Computed values

HISS gives TaW$_5$ in Cmmm, no. 65 (uniaxial [001] strain of -3.6%, laterally clamped) a DOS within ~0.2 eV of E$_F$ of 0.218 states/eV per atom, an E$_{strain}$ of 36.78 meV atom⁻¹ and a longitudinal stress in uniaxial tension (+) or compression (−) of -21.35 GPa. SCAN+rVV10 predicts that L21 MnCu$_2$In has a DOS within ~0.2 eV of E$_F$ of 0.327 states/eV per atom, a ⟨v$_F$⟩ of 8.445 10⁵ m/s, a spin polarisation near the Fermi level of -20.18 % and a maximum local spin moment of 3.993 μB. DFT-PBEsol gives V$_4$FeNi in P4/mmm, no. 123 a DOS within ~0.2 eV of E$_F$ of 1.342 states/eV per atom, a spin polarisation near the Fermi level of 9.43 %, a shear modulus (VRH average) of 51.90 GPa, a polycrystalline Young's modulus (Hill) of 144.1 GPa, a c$_{11}$ of 261.7 GPa and a c$_{12}$ of 219.4 GPa. vdW-DF3-opt1 gives BaZnGeSi$_2$ in I-4m2, no. 119 a DOS within ~0.2 eV of E$_F$ of 0.359 states/eV per atom. DFT-r2SCAN predicts that PtNi3Si2 in P-6m2 (at 3 GPa) has a DOS within ~0.2 eV of E$_F$ of 0.526 states/eV per atom. WC predicts that GeSi$_5$C$_2$ in P3m1, no. 156 has a DOS within ~0.2 eV of E$_F$ of 0.207 states/eV per atom. DFT (LDA) predicts that Bi2O2Te in I4/mmm (-1.6% biaxial strain in the (001) plane) has a DOS within ~0.2 eV of E$_F$ of 0.075 states/eV per atom. DFT-r2SCAN gives Co$_3$Cu$_3$C$_2$ in R32, no. 155 a DOS within ~0.2 eV of E$_F$ of 0.568 states/eV per atom, a spin polarisation near the Fermi level of -61.00 % and a maximum local spin moment of 0.698 μB. DFT (LDA) gives Ti$_2$IrAl$_3$ in Cmmm, no. 65 a DOS within ~0.2 eV of E$_F$ of 0.677 states/eV per atom. DFT-r2SCAN gives the (10-11) surface of Hf10Ga6C in P-31m (8.7 Å film) a DOS within ~0.2 eV of E$_F$ of 0.832 states/eV per atom. DFT-r2SCAN gives a (101)-oriented surface of Nb$_2$Cu in I4/mcm, no. 140 (3.8 Å thick film) a DOS within ~0.2 eV of E$_F$ of 0.963 states/eV per atom. SCAN predicts that 1T-PtSe2 in P-3m1 has a DOS within ~0.2 eV of E$_F$ of 0.108 states/eV per atom.